Simulation summary

cubic MgSe4Zn3 (P-43m) by derived from HSE06, and from the study of doping limits (r2SCAN+rVV10, against HSE06's band edges) -> span between the two doping limits 2.92 eV
Ga5As3Te3 (Pmm2) by derived from HSE06, and from the study of doping limits (r2SCAN, against HSE06's band edges) -> span between the two doping limits 1.04 eV